AlW on amorphous HfSiO4 was studied in r2SCAN with HSE06 band edges (remark: a learned potential made the glass; doubtful), where its p-type SBH equals 4.80 eV. Within r2SCAN meta-GGA, MgPd6Cu2 (space group P-3m1, no. 164) is found to have a magnitude of C_Q(Cu) of 1.90 MHz and a highest NQR transition frequency for Cu of 0.951 MHz. Within r2SCAN+D3(BJ), SiGeCl4 (space group Pmn21, no. 31) (+2% (100) biaxial strain) is found to have an E_strained − E_unstrained of 1.103 meV atom⁻¹ and a direction-averaged in-plane stress σ_ip (positive for tension) of 0.290 GPa. Ti6Ge2As (space group P-62m) was studied in r2SCAN meta-GGA, where its λ at the reflectance dip equals 510 nm and its reflectance at the dip equals 40 %. Within r2SCAN+U, CaYCr2O8 (space group F222) is found to have a hole effective density of states (Nv) at room temperature of 4.9e+20 cm⁻³, a VB1–VB2 splitting in the spin channel of the VBM of 2.24 eV and an energy spacing ΔE between the α- and β-spin valence-band tops of 2.20 eV. V5Mn6Al (space group Immm, no. 71) was studied in r2SCAN meta-GGA, where its average volume per atom equals 13.3 Å³ per atom. GaB2Sb3 (space group Imm2) was studied in rVV10, where its average volume per atom equals 22.2 Å³ per atom. AgCoSe4 (space group P2/m, no. 10) was studied in r2SCAN meta-GGA, where its Im ε_inter at ħω = 3 eV equals 15 and its Im ε_inter at ħω = 5 eV equals 3.2.